r2SCAN gives Mg3Si9B36C [R3m] a calculated minimum direct band gap of 1.22 eV.